* monoclinic TaCrBa2Se6 in C2/m: r²SCAN+rVV10 volume of the unit cell (Z = 4) 1038 Å³
* tetragonal CaH2 in P42/mnm: DFT-LDA volume of the unit cell 87.88 Å³, number of atoms in the cell 6
* tetragonal Ni4ZrP2 in P42/mnm: GGA-PBEsol unit-cell volume 166.3 Å³, number of formula units Z 2
* InGa2TeSe2 in P3m1: HSE06+D3 cell volume V 344.3 Å³, number of formula units Z 2, volume per atom 28.69 Å³
* monoclinic Mo2NiSi2 in C2/m: GGA-PBEsol unit cell volume 262.9 Å³, number of atoms in the cell 20
* MnRhAl2 in I4/mmm: r²SCAN volume of the conventional unit cell 109.2 Å³, number of formula units Z 2, volume per atom 13.65 Å³
* cubic SnAuNi2 in Fm-3m: SevenNet-0 (machine-learned potential) conventional cell volume 239.0 Å³, number of formula units Z 4
* tetragonal Co2ZrY2 in P4/mbm: GGA-PBEsol conventional cell volume (Z = 2) 195.3 Å³
* trigonal HfO2 in P-3m1: r²SCAN+rVV10 unit cell volume (3 atoms) 41.10 Å³
* orthorhombic SnAl5Ru6 in Cmmm: GGA-PBEsol unit cell volume 329.7 Å³, number of atoms in the cell 24
* hexagonal GaPdSc in P-6m2: DFT-LDA conventional cell volume (Z = 1) 49.09 Å³
* tetragonal Al5AgMoW in P4/mmm: EAM (force field) cell volume 136.2 Å³, number of formula units Z 1, volume per atom 17.03 Å³